Simulation summary

Task: estimate the SevenNet-l3i5 (machine-learned potential) result for HfTiCr2N4 (space group P2/m).
Answer: volume of the conventional unit cell 76.20 Å³ and number of atoms in the cell 8

Q: What does HSE12s give for Y2TeSe (space group R3m)?
A: The volume of the conventional unit cell (hexagonal axes) is 314.9 Å³ and the number of formula units Z is 3.

Q: What does SevenNet-l3i5 (machine-learned potential) give for Ta3VC2Si2 (space group Pm)?
A: The volume of the conventional unit cell is 107.0 Å³ and the number of formula units Z is 1.

Task: estimate the PET-MAD-S 1.6 (machine-learned potential) result for Ra2AuInO4 (space group P4/mmm).
Answer: volume of the conventional unit cell (8 atoms) 154.5 Å³